r2SCAN meta-GGA run on ScY2Ca in P4/mmm finished: energy above the ground-state hull = 75 meV/atom, atomisation energy per atom = 3.51 eV per atom, density of states at the Fermi energy = 0.46 per eV per atom, Sommerfeld parameter γ from the bare DOS at EF = 4.28 mJ/(mol K²), calculated density = 3.24 g/cm^3
r2SCAN meta-GGA run on Zn6Au5Mn in Immm finished: energy above the ground-state hull = 27 meV/atom, atomisation energy per atom = 2.64 eV per atom, density of states at the Fermi energy = 0.28 per eV per atom, Sommerfeld parameter γ from the bare DOS at EF = 7.9 mJ/(mol K²), calculated density = 12.78 g/cm^3, formation energy with SOC = -0.217 eV per atom